Simulation summary

## Ga<sub>6</sub>CuAc (P4/mmm)
DFT (r2SCAN) results
energy above the convex hull: 0.0 meV atom⁻¹
cohesive energy: 3.47 eV per atom
DOS at the Fermi level: 0.20 per eV per atom
unrenormalized Sommerfeld coefficient γ<sub>0</sub>: 3.76 mJ/(mol K²)
crystallographic density D<sub>x</sub>: 7.66 g/cm^3
formation enthalpy with spin-orbit coupling: -0.410 eV per atom